According to DFT-r2SCAN, Fe6IrPt5 in Immm has an average Bader volume of Fe of 9.8 Å3, an average Bader volume of Ir of 17.6 Å3 and an average Bader volume of Pt of 17.9 Å3.
At the DFT-r2SCAN level, CaMg<sub>6</sub>Zr in P4/mmm shows an average Bader volume of Ca of 16.4 Å3, an average Bader volume of Mg of 18.8 Å3 and an average Bader volume of Zr of 65.5 Å3.
According to DFT-r2SCAN, Cu<sub>2</sub>AuSi in Pmm2 has an average Bader volume of Cu of 11.2 Å3, an average Bader volume of Au of 18.3 Å3 and an average Bader volume of Si of 13.8 Å3.
According to r²SCAN+rVV10, Ta<sub>2</sub>Se<sub>3</sub>S in P-6m2 has an average Bader volume of Ta of 13.6 Å3, an average Bader volume of Se of 26.2 Å3 and an average Bader volume of S of 24.4 Å3.
At the r²SCAN+rVV10 level, Sr<sub>2</sub>MnZrSe<sub>5</sub> in Cmc2<sub>1</sub> shows an average Bader volume of Sr of 19.2 Å3, an average Bader volume of Mn of 14.1 Å3, an average Bader volume of Zr of 13.8 Å3 and an average Bader volume of Se of 33.4 Å3.
At the r²SCAN+rVV10 level, C<sub>14</sub>H<sub>26</sub>Cl<sub>4</sub>Hg<sub>2</sub>N<sub>2</sub>O<sub>4</sub>P<sub>2</sub>S<sub>2</sub> in P-1 shows an average Bader volume of S of 31.2 Å3 and an average Bader volume of Cl of 31.7 Å3.
According to DFT-r2SCAN, CoIrGe<sub>4</sub> in P4/mmm has an average Bader volume of Co of 12.6 Å3, an average Bader volume of Ir of 20.9 Å3 and an average Bader volume of Ge of 15.5 Å3.
At the DFT-r2SCAN level, FeSc<sub>7</sub>Cl<sub>12</sub> in R-3 shows an average Bader volume of Fe of 25.9 Å3, an average Bader volume of Sc of 11.2 Å3 and an average Bader volume of Cl of 30.1 Å3.
At the r²SCAN+rVV10 level, RbSH (rubidium hydrogen sulfide) in R3m shows an average Bader volume of Rb of 29.2 Å3, an average Bader volume of H of 8.0 Å3 and an average Bader volume of S of 39.1 Å3.
According to DFT-r2SCAN, NiPdVSe<sub>4</sub> in Imma has an average Bader volume of Ni of 11.0 Å3, an average Bader volume of Pd of 21.2 Å3, an average Bader volume of V of 10.3 Å3 and an average Bader volume of Se of 24.0 Å3.
According to DFT-r2SCAN, W<sub>4</sub>Mo<sub>3</sub> in I4/mmm has an average Bader volume of W of 16.3 Å3 and an average Bader volume of Mo of 15.1 Å3.
At the DFT-r2SCAN level, Cr<sub>4</sub>Rh<sub>4</sub>Ir<sub>5</sub> in I4/m shows an average Bader volume of Cr of 9.5 Å3, an average Bader volume of Rh of 14.8 Å3 and an average Bader volume of Ir of 16.2 Å3.
According to r²SCAN+rVV10, TaIBr<sub>3</sub> in Immm has an average Bader volume of Ta of 13.8 Å3, an average Bader volume of I of 40.1 Å3 and an average Bader volume of Br of 33.6 Å3.
According to DFT-r2SCAN, YPd<sub>2</sub>Zn in Pmmn has an average Bader volume of Y of 14.6 Å3, an average Bader volume of Pd of 20.9 Å3 and an average Bader volume of Zn of 15.2 Å3.
According to r²SCAN+U, Cs<sub>2</sub>PbCo<sub>3</sub>F<sub>12</sub> in P-1 has an average Bader volume of Cs of 36.1 Å3, an average Bader volume of Pb of 20.6 Å3, an average Bader volume of Co of 7.9 Å3 and an average Bader volume of F of 14.7 Å3.
According to r²SCAN+rVV10, Ba2TmInSe5 in Cmc21 has an average Bader volume of Ba of 26.8 Å3, an average Bader volume of Tm of 15.6 Å3, an average Bader volume of In of 19.9 Å3 and an average Bader volume of Se of 35.0 Å3.